DFT results

Within r2SCAN, Ti2AgN [R-3m, rhombohedral] is found to have a Ti-site V_zz of 2.53 ×10²¹ V/m², a titanium electric field gradient (EFG) asymmetry parameter of 0.00, an absolute value of the nuclear quadrupole coupling constant of titanium of 15.1 MHz, a highest-frequency Ti NQR line of 3.24 MHz, an Ag-site V_zz of -9.00 ×10²¹ V/m² and a silver electric field gradient (EFG) asymmetry parameter of 0.00. Y3ZnIn2 [P4/mmm, tetragonal] was studied in r2SCAN, where its formation enthalpy equals -0.55 eV per atom. Within r2SCAN+SOC, CB electrons in ScAlO3 perovskite is found to have a thermopower at 300 K for a doping level of 1e+18 cm⁻³ of -728 μV K⁻¹, a thermopower at 300 K for a doping level of 1e+19 cm⁻³ of -530 μV K⁻¹, a thermopower at 300 K for a doping level of 1e+20 cm⁻³ of -332 μV K⁻¹ and a thermopower at 300 K for a doping level of 1e+21 cm⁻³ of -138 μV K⁻¹. Within r2SCAN, Hf2GaSb3 [P-4m2, tetragonal] is found to have an electron-phonon interaction constant λ_el-ph of 0.43, a percentage of the electron-phonon coupling constant λ from the three lowest branches of 22 %, a superconducting critical temperature T_c of 0.41 K, an anisotropic T_c of 0.46 K, a superconducting transition temperature from the McMillan formula of 0.46 K and an Allen-Dynes superconducting critical temperature of 0.47 K. CB electrons in ordered CaZr0.5Ti0.5SiO5 [P-1, triclinic] was studied in r2SCAN+SOC (remark: The electrons are so heavy that they may hop rather than move in bands, which the calculation assumes), where its thermopower at 300 K for a doping level of 1e+18 cm⁻³ equals -756 μV K⁻¹, its thermopower at 300 K for a doping level of 1e+19 cm⁻³ equals -558 μV K⁻¹, its thermopower at 300 K for a doping level of 1e+20 cm⁻³ equals -358 μV K⁻¹ and its thermopower at 300 K for a doping level of 1e+21 cm⁻³ equals -153 μV K⁻¹. Ag3AsS4 [Pmn2_1, orthorhombic] was studied in r2SCAN, where its mean atoms-in-molecules (AIM) basin volume for Ag equals 21.9 Å^3, its mean atoms-in-molecules (AIM) basin volume for As equals 14.8 Å^3 and its mean atoms-in-molecules (AIM) basin volume for S equals 25.0 Å^3. Within r2SCAN+SOC, ordered Cd0.5Zn0.5Se [I-42d, tetragonal] is found to have a 900 K thermoelectric power (TEP) without doping of -521 μV K⁻¹. Within r2SCAN, MgHfZr2N [P4/mmm, tetragonal] is found to have a formation enthalpy of -0.77 eV per atom. Within r2SCAN, LiSi2B [P4_2/nmc, tetragonal] (absolute temperature 300 K) is found to have a median mean free path (MFP) of heat-conducting phonons of 56 nm, a median group velocity of heat-carrying phonons of 5.4 km/s and a median lifetime of heat-carrying phonons of 9.1 ps. MgPd4Cu3 [P4/mmm, tetragonal] was studied in r2SCAN, where its absolute value of the nuclear quadrupole coupling constant of palladium equals 28.4 MHz and its highest-frequency Pd NQR line equals 7.90 MHz. La2Zr2O5Se2 [I4/mmm, tetragonal] was studied in r2SCAN, where its in-plane electron effective mass m*_ab equals 0.53 mₑ. Mg2ScCu [I4/mmm, tetragonal] was studied in HSE06, where its formation enthalpy equals -0.13 eV per atom.